Q: What does DFT (r2SCAN) give for Rh₂CuYC [P4/mmm, tetragonal]?
A: The cell volume is 70.86 Å³, the number of atoms in the cell is 5 and the volume per atom is 14.17 Å³.

Q: What does SevenNet-0 (machine-learned potential) give for tungsten trioxide (WO₃) [R-3c, rhombohedral]?
A: The cell volume (hexagonal axes) is 345.1 Å³ and the number of atoms in the cell is 24.